## wurtzite-stannite copper cadmium germanium sulfide, antisite Cu on the Ge sublattice, defect formation energy minimized over growth conditions
r²SCAN with HSE06 band edges results
defect formation energy of the -3 charge state for E_F at the valence band edge: 5.83 eV

## Ag2Zr(SeO3)2F2 (Cmce, orthorhombic), N incorporated on the O sublattice, 8f site at (0, 0.24, 0.92), in equilibrium with the host's decomposition products
r²SCAN with HSE06 band edges results
defect formation energy of the -1 charge state for E_F at the valence band edge: 4.92 eV

## Si2Se (Cmcm, orthorhombic), H interstitial defect, defect formation energy minimized over growth conditions
r²SCAN+rVV10 with HSE06 band edges results
defect formation energy of the +1 charge state for E_F at the valence band edge: 1.41 eV
defect formation energy of the -1 charge state for E_F at the valence band edge: 2.08 eV

## Al4(P2S6)3 (C2, monoclinic), Br incorporated on the S sublattice, Wyckoff position 4c at (0.08, 0.02, 0.76), growth conditions giving the defect its lowest formation energy
r²SCAN+rVV10 with HSE06 band edges results
defect formation energy of the +1 charge state for E_F at the valence band edge: -0.17 eV
defect formation energy of the 0 charge state for E_F at the valence band edge: 1.74 eV
defect formation energy of the -1 charge state for E_F at the valence band edge: 3.81 eV

## NaZnPO4 (P21/c), Mg on Na's site, in the growth that favours it most
r²SCAN with HSE06 band edges results
remark: further charges may be stable
defect formation energy of the +1 charge state for E_F at the valence band edge: -2.79 eV
defect formation energy of the 0 charge state for E_F at the valence band edge: 2.15 eV

## tetragonal lanthanum oxyfluoride (P4/nmm, tetragonal), F vacancy defect, defect formation energy minimized over growth conditions
r²SCAN with HSE06 band edges results
remark: further charges may be stable
defect formation energy of the +1 charge state for E_F at the valence band edge: -3.99 eV
defect formation energy of the -1 charge state for E_F at the valence band edge: 5.55 eV

## YCuSe2 (P2/m, monoclinic), Zr incorporated on the Y sublattice, Wyckoff 1f, x = 0, y = 0.5, z = 0.5, most favourable chemical potentials for this defect
r²SCAN with HSE06 band edges results
defect formation energy of the +1 charge state for E_F at the valence band edge: -0.32 eV
defect formation energy of the 0 charge state for E_F at the valence band edge: 1.14 eV
defect formation energy of the -1 charge state for E_F at the valence band edge: 3.00 eV

## Bi3NbO7 (P-1, triclinic), O vacancy defect, 2i, frac. coords. 0.28 0.04 0.43, growth conditions minimizing the defect's E_form
r²SCAN with HSE06 band edges results
remark: further charges may be stable; By its imaginary polar vibration the perfect crystal would distort at 0 K, and these numbers are for the undistorted form
defect formation energy of the +2 charge state for E_F at the valence band edge: -3.35 eV
defect formation energy of the +1 charge state for E_F at the valence band edge: -0.43 eV
defect formation energy of the 0 charge state for E_F at the valence band edge: 2.05 eV

## Ba2TiSnO6 (Fm-3m), Ba vacancy, in the growth that favours it most
r²SCAN with HSE06 band edges results
defect formation energy of the +2 charge state for E_F at the valence band edge: 3.50 eV
defect formation energy of the 0 charge state for E_F at the valence band edge: 4.86 eV
defect formation energy of the -1 charge state for E_F at the valence band edge: 5.06 eV
defect formation energy of the -2 charge state for E_F at the valence band edge: 5.75 eV

## CdSc2Se4 (Fd-3m), Cd on Se's site, in the growth that favours it most
r²SCAN+rVV10 with HSE06 band edges results
defect formation energy of the +2 charge state for E_F at the valence band edge: -0.19 eV
defect formation energy of the +1 charge state for E_F at the valence band edge: 1.11 eV
defect formation energy of the 0 charge state for E_F at the valence band edge: 2.45 eV

## InAl4Sb5 (Imm2, orthorhombic), Mg incorporated on the Al sublattice, Wyckoff 4d, x = 0, y = 0.2, z = 0.0, most favourable chemical potentials for this defect
r²SCAN+rVV10 with HSE06 band edges results
defect formation energy of the 0 charge state for E_F at the valence band edge: 0.82 eV
defect formation energy of the -1 charge state for E_F at the valence band edge: 0.85 eV

## lithium tetrafluoroaurate (LiAuF4) (C2/c, monoclinic), antisite Li on the Au sublattice, defect formation energy minimized over growth conditions
r²SCAN with HSE06 band edges results
defect formation energy of the -2 charge state for E_F at the valence band edge: 8.23 eV

## Te2O3F2 (P-1, triclinic), antisite O on the F sublattice, 2i, frac. coords. 0.18 0.46 0.71, growth conditions minimizing the defect's E_form
r²SCAN+rVV10 with HSE06 band edges results
remark: further charges may be stable
defect formation energy of the -1 charge state for E_F at the valence band edge: 2.85 eV

## Ta3N5 (Cmcm), C on N's site, site 8f at 0 0.05 0.12, in equilibrium with the phases into which the crystal would decompose
r²SCAN with HSE06 band edges results
defect formation energy of the +3 charge state for E_F at the valence band edge: -1.61 eV
defect formation energy of the +2 charge state for E_F at the valence band edge: 0.12 eV
defect formation energy of the +1 charge state for E_F at the valence band edge: 1.49 eV

## Sr2BiV3O11 (P-1, triclinic), Sn incorporated on the Bi sublattice, defect formation energy minimized over growth conditions
r²SCAN with HSE06 band edges results
remark: further charges may be stable
defect formation energy of the +1 charge state for E_F at the valence band edge: -2.06 eV

## Ba7Zr(BO3)6 (R-3, rhombohedral), F incorporated on the O sublattice, 18f position, fractional coordinates 0.04, 0.87, 0.17, synthesis conditions most favouring the defect
r²SCAN with HSE06 band edges results
remark: further charges may be stable
defect formation energy of the +1 charge state for E_F at the valence band edge: -2.41 eV